Calculated properties

r2SCAN+U run on Sr6FeIr2O12 (strontium iron iridium oxide) [C2/m] finished: elastic constant (C46) = 0.0 GPa
r2SCAN+U run on Y2TiVO6 (yttrium titanium vanadium oxide) [P21/c] finished: elastic constant (C44) = 106 GPa, elastic constant (C55) = 78.7 GPa, elastic constant (C66) = 99.2 GPa, elastic constant (C15) = -5.9 GPa, elastic constant (C25) = -9.9 GPa, elastic constant (C35) = 19.3 GPa
r²SCAN run on SrCaSnN (strontium calcium tin nitride) [Cmcm] finished: elastic constant (C44) = 48.2 GPa, elastic constant (C55) = 39.4 GPa, elastic constant (C66) = 29.6 GPa
r²SCAN run on Mg8Ag2In [Imm2] finished: elastic constant (C44) = 17.6 GPa, elastic constant (C55) = 27.6 GPa, elastic constant (C66) = 23.8 GPa
r²SCAN run on Bi4CaSi3O13 [P63] finished: elastic constant (C11) = 159 GPa, elastic constant (C12) = 44.4 GPa, elastic constant (C13) = 49.2 GPa, elastic constant (C33) = 142 GPa, elastic constant (C44) = 36.2 GPa
r2SCAN+rVV10 run on K2CeSc2Se6 (potassium cerium scandium selenide) [C2/m] finished: elastic constant (C44) = 18.0 GPa, elastic constant (C55) = 16.8 GPa, elastic constant (C66) = 26.6 GPa, elastic constant (C15) = -6.5 GPa, elastic constant (C25) = 8.1 GPa, elastic constant (C35) = 0.4 GPa
r2SCAN+rVV10 run on C14H7NaO8 [P-1] finished: elastic constant (C11) = 38.1 GPa, elastic constant (C12) = 16.5 GPa, elastic constant (C13) = 17.8 GPa, elastic constant (C22) = 31.4 GPa, elastic constant (C23) = 23.3 GPa, elastic constant (C33) = 66.4 GPa
r²SCAN run on MgNi3P2 (magnesium nickel phosphide) [C2/m] finished: elastic constant (C11) = 261 GPa, elastic constant (C12) = 112 GPa, elastic constant (C13) = 128 GPa, elastic constant (C22) = 244 GPa, elastic constant (C23) = 116 GPa, elastic constant (C33) = 220 GPa